{"formula": "C3H15Cl3MnNO3P", "sg": "P21", "xc": "r²SCAN+rVV10", "μ_Mn [μ_B]": 4.20}
{"formula": "yavapaiite-type BaGe(PO4)2", "case": "p-type carriers", "xc": "r²SCAN + spin-orbit coupling", "thermoelectric power (TEP) at 600 K with doping of 1e+18 per cubic centimetre [uV/K]": 761, "thermoelectric power (TEP) at 600 K with doping of 1e+19 per cubic centimetre [uV/K]": 563, "thermoelectric power (TEP) at 600 K with doping of 1e+20 per cubic centimetre [uV/K]": 365, "thermoelectric power (TEP) at 600 K with doping of 1e+21 per cubic centimetre [uV/K]": 169}